1. ScTiCu4In2 (space group P4/mmm), (101) surface, ending in half a plane of In over Cu: r²SCAN azimuthally averaged tensile surface stress 1.8 N/m
2. ZnMg3Te4 (space group No. 215): r²SCAN D_calc 4.15 g/cm3, E_hull (compound itself excluded from the hull) 15 meV per atom, E_coh per atom 2.88 eV/atom